First-principles data

| Formula | Symmetry | Theory | Result |
|---|---|---|---|
| zinc manganite (ZnMn₂O₄) | I4₁/amd, #141 | r²SCANh | unit cell volume (28 atoms) 299.6 Å³ |
| HgSnSeTe | P4/mmm, #123 | PET-MAD-S 1.6 (machine-learned potential) | unit cell volume 111.6 Å³; number of formula units Z 1 |
| Pb2ZrSnSe6 | Cm | rSCAN | unit cell volume (Z = 2) 681.4 Å³ |
| B19 VPt | Pmma | mBEEF | unit cell volume (4 atoms) 54.66 Å³; volume per atom 13.66 Å³ |
| B2 TiOs | Pm-3m | BEEF-vdW | unit cell volume (2 atoms) 29.72 Å³ |
| Sr2Pd6Sn | C2/m | r²SCAN | unit cell volume (18 atoms) 362.7 Å³ |
| Zn₈S₅Se₂Te | P3m1, #156 | GGA-PBEsol | unit cell volume 335.3 Å³; number of formula units Z 1 |
| magnesia (MgO) | R3m, #160 | r²SCAN | unit cell volume (hexagonal axes, Z = 15) 355.0 Å³ |